Calculated properties

When Co4MoAl (space group F-43m, #216) is calculated with EAM (force field), the volume of the unit cell is 318.1 Å³ and the number of atoms in the cell is 24.
When AlSc5N6 (space group C2/m, #12) is calculated with MACE-MPA-0 (machine-learned potential), the unit cell volume (24 atoms) is 264.7 Å³.
We ran rSCAN on BiAg3Se4 (space group P-43m, #215) and found that its volume of the unit cell (Z = 1) is 225.8 Å³.
We ran PBEsol on ZnSiO3 (zinc metasilicate) (space group R-3c, #167) and found that its volume of the unit cell (hexagonal axes, 30 atoms) is 252.3 Å³ and its volume per atom is 8.410 Å³.
We ran GFN1-xTB (tight binding) on Ga5AlN6 (space group Cm) and found that its volume of the conventional unit cell is 308.4 Å³ and its number of atoms in the cell is 24.
We ran PBEsol on Ag3AsS4 (silver tetrathioarsenate) (space group Pmn21, #31) and found that its unit-cell volume is 347.9 Å³, its number of atoms in the cell is 16 and its volume per atom is 21.74 Å³.
We ran r2SCANh on Nb3Ti4Bi2Na5O7F28 (space group P1, #1) and found that its cell volume (Z = 1) is 716.4 Å³.
When InMgAgTe3 (space group C2221, #20) is calculated with r2SCAN+rVV10, the cell volume (24 atoms) is 801.6 Å³.
When InAlGa2PAs3 (space group Pm) is calculated with r2SCAN, the volume of the unit cell is 187.4 Å³, the number of formula units Z is 1 and the volume per atom is 23.43 Å³.
When TiPt2Ag (space group I4/mmm) is calculated with HSEsol, the unit cell volume (Z = 2) is 119.7 Å³ and the volume per atom is 14.97 Å³.
We ran r2SCAN on Y2OH4 (space group R-3m) and found that its volume of the conventional unit cell (hexagonal axes, 21 atoms) is 204.7 Å³ and its volume per atom is 9.745 Å³.
When LaTiIr2Ga (space group I-4m2) is calculated with vdW-DF-cx, the conventional cell volume is 190.6 Å³, the number of atoms in the cell is 10 and the volume per atom is 19.06 Å³.
We ran SCAN+rVV10 on MoTa5 (space group P-3m1, #164) and found that its conventional cell volume is 102.6 Å³ and its number of formula units Z is 1.
When Y4Si3Ge5 (space group C2, #5) is calculated with HSE06, the unit cell volume is 497.3 Å³ and the number of formula units Z is 2.
We ran PBE on B2 ZnAu (space group Pm-3m, #221) and found that its unit cell volume is 32.45 Å³, its number of formula units Z is 1 and its volume per atom is 16.22 Å³.
When Cd2CuTlSb2Se4S2 (space group I-4, #82) is calculated with r2SCAN, the unit-cell volume is 1315 Å³ and the number of atoms in the cell is 48.
When Sc2Te2S (space group C2/c, #15) is calculated with HSE06, the volume of the conventional unit cell is 528.6 Å³, the number of atoms in the cell is 20 and the volume per atom is 26.43 Å³.
When SrV2P4O14 (space group P-1, #2) is calculated with r2SCAN+U, the cell volume V (21 atoms) is 259.3 Å³ and the volume per atom is 12.35 Å³.
We ran MACE-MPA-0 (machine-learned potential) on orthorhombic calcium titanium trioxide (space group Pnma, #62) and found that its volume of the unit cell (Z = 4) is 229.1 Å³.
When CrNb2Ta2N5 (space group I4mm, #107) is calculated with PBEsol (remark: not the ground state), the unit cell volume (20 atoms) is 203.6 Å³.
We ran HSE06+D3 on GeS2 (space group P42/nmc) and found that its cell volume (6 atoms) is 138.0 Å³ and its volume per atom is 23.00 Å³.
We ran r2SCAN on Cd (elemental cadmium) (space group R-3m, #166) and found that its volume of the unit cell (hexagonal axes) is 65.78 Å³, its number of atoms in the cell is 3 and its volume per atom is 21.93 Å³.
When ordered Hf0.5Ti0.5S2 (space group P-3m1, #164) is calculated with r2SCAN+D3(BJ), the volume of the unit cell is 124.0 Å³, the number of atoms in the cell is 6 and the volume per atom is 20.66 Å³.
We ran r2SCAN+SOC on Hg2Cu9Ge (space group P4/mmm, #123) and found that its unit cell volume (Z = 1) is 159.0 Å³.
We ran HSE06 on Ba2WO4 (space group I4/mmm) and found that its unit-cell volume (Z = 2) is 215.0 Å³.
When In3HfN4 (space group Pm-3m, #221) is calculated with r2SCAN+SOC, the cell volume V (8 atoms) is 102.0 Å³.
We ran PBEsol on ScGe2TaO8 (space group I-4) and found that its volume of the conventional unit cell (Z = 2) is 238.7 Å³.
When Ta5WN6 (space group C2/m, #12) is calculated with PBE, the unit-cell volume is 259.1 Å³ and the number of atoms in the cell is 24.
When Pt5Ru (space group P4/mmm, #123) is calculated with r2SCAN, the unit cell volume is 89.88 Å³ and the number of atoms in the cell is 6.
We ran r2SCAN on ordered Sn0.25Si0.75O2 (space group Cmmm, #65) and found that its cell volume V is 211.1 Å³, its number of atoms in the cell is 24 and its volume per atom is 8.797 Å³.
When Al3CdP3Se (space group P3m1, #156) is calculated with r2SCAN+rVV10, the unit-cell volume is 175.9 Å³ and the number of atoms in the cell is 8.
When TiSi2O6 (space group C222, #21) is calculated with SevenNet-0 (machine-learned potential), the cell volume (18 atoms) is 288.7 Å³.